Computed values

Cs2PdC2 [P-3m1]
functional: PBEsol
lowest optical phonon at the zone centre (negative if imaginary): 26.11 cm⁻¹
mean electronic relative permittivity: 5.462
mean lattice thermal conductivity at 300 K: 5.507 W/(m K)
lattice thermal conductivity across the c axis at 300 K: 1.138 W/(m K)
lattice thermal conductivity along the c axis at 300 K: 14.24 W/(m K)
mean lattice thermal conductivity at 300 K with a single isotope of each element: 5.611 W/(m K)

ordered Na₀.₅Li₀.₅Ta₀.₅Nb₀.₅O₃ [R3, No. 146], superlattice with 1/1 periodicity
functional: PBE
remark: doubtful: the result may have an error that comes from the set-up or the analysis
mean electron mass: 1.20 m_e

W₃Mo₂Te₆Cl₆ [Cm, No. 8]
functional: r²SCAN+rVV10
largest atomic moment: 1.97 μB
magnetisation: 0.00 T
lead of parallel spins over the best other order: -89 meV per magnetic atom

AgMo₃ [Pm-3m, No. 221]
functional: TPSS
lowest optical phonon at the zone centre (negative if imaginary): 165.4 cm⁻¹

ScY2AlN4 [Cmmm], on the lattice of ScIn2AlN4
functional: PBE0
theoretical smallest direct gap: 1.881 eV

ordered Al₀.₂₅In₀.₇₅P [P-43m, No. 215]
functional: PBE
volume: 24.8 Å³/atom

FeCoPdNi [Pmmm, No. 47]
functional: PBEsol
density of states within about 0.2 eV of the Fermi level: 0.726 states/eV per atom
spin polarisation near the Fermi level: -61.09 %
largest spin moment on one atom: 2.848 μB

TlTaWO6 [Imma]
functional: r2SCAN
energy of formation: -2.44 eV/atom

KGa₂Sn₂ [I4/mmm, No. 139]
functional: r2SCAN
share of sunlight that a flat surface absorbs: 40 %
plasmonic quality −ε1/ε2 at 555 nm: 0.00
reflectance at 555 nm: 43 %
transmittance of daylight through a film 10 nm thick: 28 %
contrast of the reflectance between polarisations at 555 nm: 14 points
ratio of the second-greatest to the greatest of the three principal plasma energies: 1

NaTaWS₄ [Pmma, No. 51]
functional: r2SCAN
density: 6.31 g/cm³
cohesive energy: 5.33 eV/atom

paratellurite (TeO₂)
functional: r²SCAN+rVV10
lowest optical vibration at Γ: 58 cm⁻¹
highest vibration at Γ, with the longitudinal shift: 800 cm⁻¹
least principal static permittivity: 20.78

layered LiNbO₂, start: r²SCAN
functional: GW (G0W0@r²SCAN)
theoretical band gap: 2.43 eV

LiCaGeSe₃ [P-31m, No. 162]
functional: HSEsol
energy of formation: -1.24 eV/atom

Na₂BeH₄ [P2₁/m, No. 11]
functional: r²SCAN+rVV10
density: 1.23 g/cm³
energy above competing phases: 9 meV/atom
cohesive energy: 2.52 eV/atom

HfTe [P4/nmm, No. 129], wavelength: 633, thickness: 10
functional: r²SCAN+D4
least plasma energy over polarisations: 2.09 eV
reflectance at 633 nm: 40 %
plasmonic quality −ε1/ε2 at 633 nm: 0.00
lightness L*: 71
redness a*: -2
yellowness b*: 1

RbRu2O5Cl [Cm]
functional: r²SCAN+rVV10
density: 4.38 g/cm³
energy above competing phases: 112 meV/atom
cohesive energy: 4.54 eV/atom